Simulation summary

[PBEsol+DMFT] Ca2Ti2O5 (Pmmm): Sommerfeld coefficient = 12.150 mJ/(mol K²)
[PBEsol+DMFT] TiScB4 (P6/mmm, hexagonal), 1/1 SL: Sommerfeld coefficient = 3.708 mJ/(mol K²)
[PBEsol+DMFT] V4N (Pm-3m, cubic), (110)-plane biaxial strain: +1%: Sommerfeld coefficient = 20.845 mJ/(mol K²)
[PBEsol+DMFT] Fe5GaAl4 (P4/mmm): Sommerfeld coefficient = 56.60 mJ/(mol K²)
[PBEsol+DMFT] gamma′-AlNi3 (Pm-3m, cubic), uniaxially strained by +2% along [001], zero transverse strain: Sommerfeld coefficient = 22.292 mJ/(mol K²) [measured: unstrained AlNi3 (Cu3Au type, Pm-3m): Sommerfeld coefficient 10.74 ×10⁻⁴ k_B/K per atom (zero field, fit with spin-fluctuation term, low-temperature heat capacity)]
[PBEsol+DMFT] Cu10PtCo (C2/m, monoclinic): Sommerfeld coefficient = 52.48 mJ/(mol K²)
[PBEsol+DMFT] NiCuBaP4 (I-4m2, tetragonal): Sommerfeld coefficient = 3.668 mJ/(mol K²)
[PBEsol+DMFT] 1T-NbSe2: Sommerfeld coefficient = 4.704 mJ/(mol K²) [measured: NbSe2 (P63/mmc): Sommerfeld coefficient 20.49 mJ/(mol K²)]